Computed values

PtP2S6 (C2) by r²SCAN+rVV10 and r²SCAN (remark: signs depend on the cell's orientation) => piezoelectric strain constant d34 1.2 pC/N, piezoelectric strain constant d36 0.1 pC/N
argyrodite Li6O(PO4)Br by r²SCAN (remark: signs depend on the cell's orientation) => piezoelectric strain constant d14 14.1 pC/N
SrCa3Hf4O12 (Pm) by r²SCAN (remark: signs depend on the cell's orientation) => piezoelectric strain constant d31 0.0 pC/N, piezoelectric strain constant d32 0.2 pC/N, piezoelectric strain constant d33 0.1 pC/N, piezoelectric strain constant d35 -1.7 pC/N
Sr5CaAl2O8F2 (Fmm2) by r²SCAN (remark: signs depend on the cell's orientation) => piezoelectric strain constant d15 -1.9 pC/N, piezoelectric strain constant d24 -2.9 pC/N, piezoelectric strain constant d31 -0.2 pC/N, piezoelectric strain constant d32 -1.9 pC/N, piezoelectric strain constant d33 2.6 pC/N
BaAgPdF6 (P1) by r²SCAN and HSE06 (remark: signs depend on the cell's orientation) => piezoelectric strain constant d11 2.5 pC/N, piezoelectric strain constant d12 -3.9 pC/N, piezoelectric strain constant d13 -1.9 pC/N, piezoelectric strain constant d14 0.9 pC/N, piezoelectric strain constant d15 2.7 pC/N, piezoelectric strain constant d16 5.2 pC/N
Al3AsSe3 (Cm) by r²SCAN+rVV10 and r²SCAN (remark: signs depend on the cell's orientation) => piezoelectric strain constant d11 1.8 pC/N, piezoelectric strain constant d12 0.5 pC/N, piezoelectric strain constant d13 -0.5 pC/N, piezoelectric strain constant d15 4.0 pC/N, piezoelectric strain constant d24 1.7 pC/N, piezoelectric strain constant d26 3.9 pC/N